tetragonal bismuth oxyfluoride (001) deposited on cubic cadmium sulfide (100) / r2SCAN+rVV10 / work of separation 0.436 J/m^2 / minimum distance across the interface d$_{min}$ 2.38 Å / interface dipole potential -0.511 eV
chromium(110) deposited on lithium oxide (110) (antifluorite type) / r2SCAN+rVV10 (remark: this method failed a lab check: a work of adhesion's change between two substrates) / work of separation 1.73 J/m^2 / W$_{ad}$ (capped at 2γ_metal) 1.73 J/m^2 / equilibrium wetting angle θ$_{eq}$ 117 °
P63/mmc ZrNi3(0001) on Pm-3m YMg(111) / r2SCAN+rVV10 / work of separation 3.29 J/m^2 / minimum distance across the interface d$_{min}$ 2.65 Å / contact potential V$_c$ 1.89 eV
rhombohedral Bi$_3$Se$_4$(0001) deposited on orthorhombic Pd$_2$B(110) / r2SCAN+rVV10 / work of separation 1.14 J/m^2 / minimum distance across the interface d$_{min}$ 2.54 Å / contact potential V$_c$ 0.26 eV